DFT results

Formula  Symmetry  Method  Result
Hg7O6Cl2  P-1, no. 2  r²SCAN+rVV10  conventional cell volume (15 atoms) 272.2 Å³; volume per atom 18.15 Å³
Nd2SiO5  P21/c  r2SCAN meta-GGA  conventional cell volume (Z = 4) 442.9 Å³
niobium phosphide  I41md, no. 109  DFT (PBE)  conventional cell volume (Z = 4) 129.1 Å³
KAsF6  R-3  r²SCAN+rVV10  conventional cell volume (hexagonal axes) 316.6 Å³; number of atoms in the cell 24
magnesium zirconate  Pnma, no. 62  MACE-MPA-0 (machine-learned potential)  conventional cell volume 237.2 Å³; number of atoms in the cell 20
Hg2CdTe3  P3m1, no. 156  DFT (PBEsol)  conventional cell volume 206.9 Å³; number of formula units Z 1
Ca3Sc2O6  I4/mmm, no. 139  r2SCAN meta-GGA  conventional cell volume (Z = 2) 303.9 Å³
V8Rh  I4/mmm, no. 139  r2SCAN meta-GGA  conventional cell volume 237.8 Å³; number of atoms in the cell 18
Na2YScSe2S2  P2/m  DFT-LDA  conventional cell volume (8 atoms) 171.5 Å³
V2N  P42/mnm  GFN1-xTB (tight binding)  conventional cell volume 62.76 Å³; number of formula units Z 2; volume per atom 10.46 Å³
Be8MnZn4  I4/mmm, no. 139  DFT (PBE)  conventional cell volume 274.6 Å³; number of atoms in the cell 26
Ti3RuZn2  P4/mmm, no. 123  MACE-MPA-0 (machine-learned potential)  conventional cell volume 91.18 Å³; number of atoms in the cell 6
Ca2Al2Sn2O9  Pbcn, no. 60  r2SCAN meta-GGA  conventional cell volume (Z = 4) 738.0 Å³
SrInF5  P-1, no. 2  PET-MAD-S 1.6 (machine-learned potential)  conventional cell volume 109.8 Å³; number of atoms in the cell 7
Cd2GeP4  Pnma, no. 62  r2SCAN meta-GGA  conventional cell volume 613.8 Å³; number of formula units Z 4
Ni7UO2(BO4)2(BO3)2  Pnnm, no. 58  r²SCAN+U  conventional cell volume 534.8 Å³; number of atoms in the cell 56
InMnI3  C2/m  rev-vdW-DF2  conventional cell volume (20 atoms) 779.8 Å³
LaSbO4  P21/c  r2SCAN meta-GGA  conventional cell volume (24 atoms) 330.5 Å³
C15 ZrV2  Fd-3m  revPBE  conventional cell volume (24 atoms) 404.4 Å³
dichromium nitride  P-31m, no. 162  BLYP  conventional cell volume (9 atoms) 92.43 Å³
Ba2SrSn2O7  I4/mmm, no. 139  rigid-ion Morse (force field)  conventional cell volume (Z = 2) 363.1 Å³
SrGd2Rh8B6  Fmmm, no. 69  PBE+U  conventional cell volume 938.4 Å³; number of atoms in the cell 68
Ti4Cr3Mn5  Amm2, no. 38  r2SCAN meta-GGA  conventional cell volume 333.1 Å³; number of formula units Z 2
TaMoAuAl5  Pmm2, no. 25  HSE06 hybrid DFT  conventional cell volume (8 atoms) 124.1 Å³
CsAuCuCl3  Ama2, no. 40  r2SCAN meta-GGA  conventional cell volume (Z = 4) 694.1 Å³
CaF2-type PtGa2  -  revPBE  conventional cell volume (Z = 4) 220.7 Å³; volume per atom 18.40 Å³
Ba2ZrTaO6  Fm-3m, no. 225  DFT-LDA  conventional cell volume 550.2 Å³; number of atoms in the cell 40
InMoF6  R-3  r²SCAN+U  conventional cell volume (hexagonal axes) 345.8 Å³; number of formula units Z 3; volume per atom 14.41 Å³
C38H28N2O8  P-1, no. 2  r²SCAN+rVV10  conventional cell volume (76 atoms) 741.0 Å³
LuNbGe  Pnma  r2SCAN meta-GGA  conventional cell volume 240.2 Å³; number of formula units Z 4
HfPdGa2  P4/mmm, no. 123  DFT (PBEsol)  conventional cell volume 64.54 Å³; number of atoms in the cell 4; volume per atom 16.14 Å³
PdPb2  I4/mcm, no. 140  OFR2  conventional cell volume (12 atoms) 276.5 Å³